* Ni₂BaP₂ (I4/mmm): PBEsol total magnetic moment 0.00 μB per formula unit